| formula | space group | system | method | remark | result |
|---|---|---|---|---|---|
| Rb2Cu2TiS4 | P42/mcm | H_i | r²SCAN with HSE06 band edges | further charges may be stable | ZPL for capture of a valence-band hole (initial charge state -1) 1.72 eV; Franck–Condon relaxation energy on hole trapping by the -1 charge state 0.49 eV; average phonon energy for hole capture in charge state -1 50 meV; HR factor S, lower limit (h⁺ capture, charge state -1) 9.9; classical activation energy for non-radiative capture of a hole by the defect with charge -1 0.77 eV; photoluminescence peak energy for radiative recombination of a valence-band hole with the defect in charge state -1 1.23 eV |
| ordered SrSe0.75S0.25 | P4/mmm | V_Se, on the 1c site with fractional coordinates (0.5, 0.5, 0) | r²SCAN+rVV10 with HSE06 band edges | further charges may be stable | ZPL of the conduction-band-to-defect transition (initial charge state +2) 1.78 eV; lattice reorganization energy λ (e⁻ capture, initial q = +2) 0.51 eV; avg. phonon energy (e⁻ capture at q = +2) 17 meV; lower-bound estimate of the Huang–Rhys parameter S for electron trapping in charge state +2 30.2; classical energy barrier to non-radiative electron capture by the defect in charge state +2 0.79 eV; luminescence band maximum for radiative capture of an electron by the defect with charge +2 1.27 eV |